DFT results

Q: What does r2SCAN+U give for BaSr7Mn2Ti6O24 [Amm2]?
A: The volume is 11.8 Å³/atom.

Q: What does DFT (r2SCAN) give for Y8IrGa2 [C2/m]?
A: The field gradient Vzz (Ga) is 3.91 ×10²¹ V/m², the field gradient's asymmetry (Ga) is 0.17, the quadrupole coupling size (Ga) is 16.2 MHz and the highest NQR line (Ga) is 8.12 MHz.

Task: estimate the DFT (r2SCAN) result for SrNiPdIn5 [Imm2].
Answer: mean Bader charge (Sr) 1.41 e, mean Bader charge (Ni) -0.64 e, mean Bader charge (Pd) -1.00 e and mean Bader charge (In) 0.05 e

Task: estimate the MACE-MPA-0 (machine-learned potential) result for SbAlAs2 [P3m1].
Answer: lowest optical phonon at the zone centre (negative if imaginary) 36.81 cm⁻¹

Q: What does r2SCAN+rVV10 give for SnO2(100) [P42/mnm] deposited on KNiF3(110) [Pm-3m]?
A: The work of separation is 1.71 J/m², the shortest distance across is 2.00 Å and the interface dipole is 1.09 eV.

Task: estimate the DFT (r2SCAN) result for CeMgZn2 [Fm-3m].
Answer: magnetic moment 0.23 μB/atom

Task: estimate the DFT (r2SCAN) result for Zr3Si [Pnma].
Answer: reflectance (450 nm) 50 %, reflectance (550 nm) 53 %, reflectance (633 nm) 54 % and reflectance (650 nm) 54 %

Q: What does vdW-DF3-opt1 give for C6H16O4P2 [P-1]?
A: The electron effective mass is 1.13 m_e.

Q: What does DFT (r2SCAN) give for Pu2N2Te [I4/mmm]?
A: The absorption of a small sphere in water (400 to 700 nm) is 13 μm²/μm³ and the absorption of a small sphere in water (700 to 1350 nm) is 6.2 μm²/μm³.

Q: What does DFT (r2SCAN) give for Hf2Au2CuZnAl2 [P-4m2]?
A: The formation energy is -0.36 eV/atom.

Task: estimate the DFT (r2SCAN) result for Sc3O4Br [P4/mmm].
Answer: density 4.011 g/cm³, mean distance to the nearest neighbour 2.209 Å, lattice constant a 3.678 Å, lattice constant c 8.532 Å and mean distance from the Sc site to its first shell of neighbours 2.125 Å

Q: What does r2SCAN with HSE06 band edges give for N on O's site in AgCd2AlO4 [I-42m] (in equilibrium with the phases into which the crystal would decompose) (remark: further charges may be stable)?
A: The formation energy with Fermi level at valence band top (charge +1) is 5.33 eV, the formation energy with Fermi level at valence band top (charge 0) is 4.51 eV and the formation energy with Fermi level at valence band top (charge -1) is 5.95 eV.

Q: What does r2SCAN with HSE06 band edges give for an oxygen interstitial (O_i) in zincospiroffite (Zn2Te3O8) (at the chemical potential limit most favorable to the defect) (remark: further charges may be stable)?
A: The formation energy with Fermi level at valence band top (charge 0) is 1.16 eV and the formation energy with Fermi level at valence band top (charge -2) is 6.38 eV.

Q: What does DFT (r2SCAN) give for Fr2AmF8 [I4/mmm]?
A: The mean Bader basin volume (Fr) is 40.4 Å³, the mean Bader basin volume (Am) is 12.9 Å³ and the mean Bader basin volume (F) is 15.7 Å³.

Task: estimate the DFT-PBEsol result for LiInSe2 [R-3m].
Answer: volume 21.1 Å³/atom

Task: estimate the DFT (r2SCAN) result for Zr2MnPt3Si4 [P-4m2].
Answer: nearest neighbours (Pt–Si) 2.36 Å, nearest neighbours (Mn–Si) 2.47 Å and nearest neighbours (Zr–Si) 2.85 Å

Task: estimate the DFT (r2SCAN) result for NdBi2O4Br [P4/mmm].
Answer: elastic constant (C11) 164 GPa, elastic constant (C12) 82.1 GPa, elastic constant (C13) 31.1 GPa, elastic constant (C33) 79.9 GPa, elastic constant (C44) 22.2 GPa and elastic constant (C66) 77.5 GPa

Task: estimate the r2SCAN+SOC result for electron transport in La6ZnGe2S14 [P3].
Answer: Seebeck coefficient at 300 K (doping 1e+18 per cm³) -554 μV/K, Seebeck coefficient at 300 K (doping 1e+19 per cm³) -358 μV/K, Seebeck coefficient at 300 K (doping 1e+20 per cm³) -174 μV/K and Seebeck coefficient at 300 K (doping 1e+21 per cm³) -53 μV/K

Q: What does DFT (r2SCAN) give for Ir in dilute solid solution in Mg2Cu3Si [P63/mmc] (remark: it replaces Cu)?
A: The heat of solution at saturation is 0.32 eV and the change of volume is 3.3 Å³ per solute atom.

Task: estimate the r2SCAN+rVV10 shifted to the HSE06 gap result for LiPaI4 [C2/m].
Answer: theoretical onset above band gap 0.08 eV, onset of direct absorption at 10 per μm 1.45 eV, direct absorption at 589 nm 0.80 per μm and efficiency of an ideal solar cell 0.5 μm thick by direct absorption 22.4 %

Q: What does DFT (r2SCAN) give for K3LuSi2O7 [P63/mmc]?
A: The gap slope with pressure is 18.6 meV/GPa, the theoretical gap slope with log volume is -1.95 eV, the theoretical least direct gap slope with log volume is -1.95 eV and the hydrostatic bulk modulus is 105 GPa.

Q: What does HSE06+SOC give for hole carriers in Ga4SnSb2Te [I-42m]?
A: The Seebeck coefficient at 300 K (doping 1e+18 per cm³) is 397 μV/K, the Seebeck coefficient at 300 K (doping 1e+19 per cm³) is 208 μV/K, the Seebeck coefficient at 300 K (doping 1e+20 per cm³) is 72 μV/K and the Seebeck coefficient at 300 K (doping 1e+21 per cm³) is 28 μV/K.

Q: What does DD-RSH-CAM give for sulfur incorporated on the oxygen sublattice (S_O) in cubic In2O3 (remark: further charges may be stable)?
A: The transition level above valence band (+4/+2) is 2.05 eV, the transition level below conduction band (+4/+2) is 1.65 eV, the transition level above valence band (+2/0) is 2.39 eV and the transition level below conduction band (+2/0) is 1.31 eV.

Task: estimate the hybrid DFT (HSE06) result for AgSnAsS4 [Imma].
Answer: theoretical band gap 0.96 eV